[r2SCAN meta-GGA] Ho2Pt8B in Amm2 (remark: 4f moments left out): net moment per formula unit = 0.00 μB
[r2SCAN+U] KSrMo2O6 in F-43m: net moment per formula unit = 0.00 μB
[DFT (PBEsol)] RuMoWTiO8 in Pm: net moment per formula unit = 0.36 μB
[r2SCAN meta-GGA] Sb2Se2S in P21/m: net moment per formula unit = 0.00 μB
[HSE06+D3] Tl2LuYO4 in P2/m: net moment per formula unit = 0.00 μB
[r2SCAN+rVV10] CaY2Ge4O12 in P4/nbm: net moment per formula unit = 0.00 μB
[r2SCAN+U] Ba2La2Cu2Fe2O11 in P4mm: net moment per formula unit = 6.02 μB
[DFT (PBEsol)] Fe2PtNi3 in P4/mmm (remark: another spin order may be lower): net moment per formula unit = 7.30 μB
[HSE06 hybrid DFT] LiNdTi2O6 in Pmc21 (remark: 4f moments left out): net moment per formula unit = 0.00 μB
[DFT (PBEsol)] MgCr2O4 in Fd-3m (remark: not the ground state): net moment per formula unit = 6.00 μB
[HSE06 hybrid DFT] Cr2Se3 in P-31c: net moment per formula unit = 6.0 μB
[r2SCAN+rVV10] α-MgAgSb: net moment per formula unit = 0.00 μB
[r2SCAN meta-GGA] Cd2Si3Se8 in P-4: net moment per formula unit = 0.00 μB
[r2SCAN+rVV10] Hg3ZnAu8O16 in P-4: net moment per formula unit = 0.00 μB
[r2SCAN+U+rVV10] CsNiWCl6 in P3m1 (remark: the magnetic order is undecided): net moment per formula unit = 0.00 μB
[DFT (PBEsol)] RhCo7 in Fm-3m: net moment per formula unit = 12.69 μB
[r2SCAN+rVV10] Cr6SbSe5 in P-62m: net moment per formula unit = 23.00 μB
[r2SCAN meta-GGA] TlGeBr3 in R3c: net moment per formula unit = 0.00 μB
[r2SCAN meta-GGA] Na2LaBiO4 in P2/c: net moment per formula unit = 0.00 μB
[HSE06 hybrid DFT] Ca3MnCuO5 in Imm2 (remark: another spin order may be lower): net moment per formula unit = 4.0 μB
[r2SCAN meta-GGA] MnOs in I41/amd: net moment per formula unit = 0.00 μB
[r2SCAN meta-GGA] Ti7InB12Sb in P3m1: net moment per formula unit = 0.00 μB
[PW91] SrFe2ZrO6 in R32 (remark: another spin order may be lower): net moment per formula unit = 5.89 μB
[PBEsol+SOC] MnCo2Al in P4/mmm (remark: other calculations of this phase find no net moment): net moment per formula unit = 4.06 μB
[HSE06 hybrid DFT] FeIr3 in Fmmm (remark: another spin order may be lower): net moment per formula unit = 3.90 μB
[r2SCAN+rVV10] Ti2PTe2 in R-3m: net moment per formula unit = 0.00 μB
[HSE06 hybrid DFT] Sr3La2O6 in C2/m: net moment per formula unit = 0.00 μB
[r2SCAN meta-GGA] FeSn3 in Cmce: net moment per formula unit = 2.25 μB
[DFT (PBE)] cubic elpasolite Cs2NaGdF6: net moment per formula unit = 7.0 μB
[r2SCAN meta-GGA] NbZnAl2 in P4/mmm: net moment per formula unit = 0.00 μB
[r2SCAN+rVV10] NaBH4 in P42/nmc: net moment per formula unit = 0.00 μB
[DFT (PBE)] Ni3Ru2Os2O12 in C2/m: net moment per formula unit = 0.00 μB